Simulation summary

Ca4Cu3Al (Pmm2) by DFT-r2SCAN (remark: metallic, and in good metals electrons carry most of the heat) => Pugh's ductility index (B/G) 2.27, longitudinal wave speed cL 4.35 km/s, transverse elastic wave velocity vt 2.29 km/s, mean sound velocity vm 2.56 km/s, Debye temperature θD 261 K, minimum lattice contribution to the thermal conductivity 0.58 W/mK
Ba9In4H (I4/m) by DFT-r2SCAN (remark: metallic, and in good metals electrons carry most of the heat) => Pugh's ductility index (B/G) 2.20, longitudinal wave speed cL 2.52 km/s, transverse elastic wave velocity vt 1.34 km/s, mean sound velocity vm 1.50 km/s, Debye temperature θD 128 K, minimum lattice contribution to the thermal conductivity 0.24 W/mK
Pt5Al3 (Pbam) by DFT-r2SCAN (remark: metallic, and in good metals electrons carry most of the heat) => Pugh's ductility index (B/G) 3.12, longitudinal wave speed cL 4.57 km/s, transverse elastic wave velocity vt 2.17 km/s, mean sound velocity vm 2.44 km/s, Debye temperature θD 298 K, minimum lattice contribution to the thermal conductivity 0.83 W/mK
DyHg (Pm-3m) by DFT-r2SCAN (remark: metallic, and in good metals electrons carry most of the heat) => Pugh's ductility index (B/G) 2.57, longitudinal wave speed cL 3.09 km/s, transverse elastic wave velocity vt 1.57 km/s, mean sound velocity vm 1.75 km/s, Debye temperature θD 178 K, minimum lattice contribution to the thermal conductivity 0.40 W/mK
RbC4N5 (P21/c) by DFT-r2SCAN => Pugh's ductility index (B/G) 2.27, longitudinal wave speed cL 3.25 km/s, transverse elastic wave velocity vt 1.71 km/s, mean sound velocity vm 1.92 km/s, Debye temperature θD 221 K, minimum lattice contribution to the thermal conductivity 0.56 W/mK
Sc2PtCu (Fm-3m) by DFT-r2SCAN (remark: metallic, and in good metals electrons carry most of the heat) => Pugh's ductility index (B/G) 2.72, longitudinal wave speed cL 4.71 km/s, transverse elastic wave velocity vt 2.34 km/s, mean sound velocity vm 2.62 km/s, Debye temperature θD 302 K, minimum lattice contribution to the thermal conductivity 0.78 W/mK
Mn5P4 (I4/m) by DFT-r2SCAN (remark: metallic, and in good metals electrons carry most of the heat) => Pugh's ductility index (B/G) 0.95, longitudinal wave speed cL 4.66 km/s, transverse elastic wave velocity vt 3.09 km/s, mean sound velocity vm 3.38 km/s, Debye temperature θD 406 K, minimum lattice contribution to the thermal conductivity 0.98 W/mK
Ba3BiFe2O9 (P-3m1) by r²SCAN+U (remark: metallic, and in good metals electrons carry most of the heat) => Pugh's ductility index (B/G) 1.70, longitudinal wave speed cL 5.97 km/s, transverse elastic wave velocity vt 3.43 km/s, mean sound velocity vm 3.81 km/s, Debye temperature θD 476 K, minimum lattice contribution to the thermal conductivity 1.3 W/mK
LaYAu2Si2 (P-3m1) by DFT-r2SCAN (remark: metallic, and in good metals electrons carry most of the heat) => Pugh's ductility index (B/G) 1.96, longitudinal wave speed cL 4.45 km/s, transverse elastic wave velocity vt 2.45 km/s, mean sound velocity vm 2.73 km/s, Debye temperature θD 290 K, minimum lattice contribution to the thermal conductivity 0.66 W/mK
ScSeS (C2/m) by DFT-r2SCAN => Pugh's ductility index (B/G) 1.68, longitudinal wave speed cL 4.68 km/s, transverse elastic wave velocity vt 2.69 km/s, mean sound velocity vm 2.99 km/s, Debye temperature θD 315 K, minimum lattice contribution to the thermal conductivity 0.70 W/mK
LaRuIn (C2/m) by DFT-r2SCAN (remark: metallic, and in good metals electrons carry most of the heat) => Pugh's ductility index (B/G) 2.32, longitudinal wave speed cL 3.66 km/s, transverse elastic wave velocity vt 1.91 km/s, mean sound velocity vm 2.14 km/s, Debye temperature θD 221 K, minimum lattice contribution to the thermal conductivity 0.50 W/mK
SrPtIn5 (P4/mmm) by DFT-r2SCAN (remark: metallic, and in good metals electrons carry most of the heat) => Pugh's ductility index (B/G) 1.94, longitudinal wave speed cL 3.45 km/s, transverse elastic wave velocity vt 1.91 km/s, mean sound velocity vm 2.13 km/s, Debye temperature θD 217 K, minimum lattice contribution to the thermal conductivity 0.47 W/mK
Li2BeSiS4 (I-4) by DFT-r2SCAN => Pugh's ductility index (B/G) 1.90, longitudinal wave speed cL 6.64 km/s, transverse elastic wave velocity vt 3.70 km/s, mean sound velocity vm 4.12 km/s, Debye temperature θD 469 K, minimum lattice contribution to the thermal conductivity 1.1 W/mK
BaNi(SeO3)2 (C2/c) by r²SCAN+U => Pugh's ductility index (B/G) 2.03, longitudinal wave speed cL 4.11 km/s, transverse elastic wave velocity vt 2.24 km/s, mean sound velocity vm 2.50 km/s, Debye temperature θD 295 K, minimum lattice contribution to the thermal conductivity 0.75 W/mK
Sc2TaPd9 (P4/mmm) by DFT-r2SCAN (remark: metallic, and in good metals electrons carry most of the heat) => Pugh's ductility index (B/G) 2.07, longitudinal wave speed cL 5.17 km/s, transverse elastic wave velocity vt 2.81 km/s, mean sound velocity vm 3.13 km/s, Debye temperature θD 374 K, minimum lattice contribution to the thermal conductivity 0.97 W/mK
La2MgNi4Ge3 (P-4m2) by DFT-r2SCAN (remark: metallic, and in good metals electrons carry most of the heat) => Pugh's ductility index (B/G) 2.92, longitudinal wave speed cL 4.68 km/s, transverse elastic wave velocity vt 2.27 km/s, mean sound velocity vm 2.55 km/s, Debye temperature θD 293 K, minimum lattice contribution to the thermal conductivity 0.76 W/mK